DFT results

When TaSi2CGe2 (Imm2) is calculated with rev-vdW-DF2, the mean density of states in a window of roughly ±0.2 eV centred on EF is 0.340 states/eV per atom.

We ran DFT (r2SCAN) on V4WRu3 intermetallic (Pmmm) and found that its reflectance at 450 nm is 63 %, its reflectance at 550 nm is 61 %, its reflectance at 633 nm is 61 % and its reflectance at 650 nm is 62 %.

When BiNa2SbS4 (P2_1/m) is calculated with DFT (r2SCAN), the bulk modulus B0 is 38 GPa.

When a (001) slab of trisilver phosphate (Ag3PO4) (C2/c) (top layer half a layer of Ag, then Ag and O) is calculated with DFT (r2SCAN), the scalar surface stress ½ Tr f (positive if tensile) is -0.5 N/m.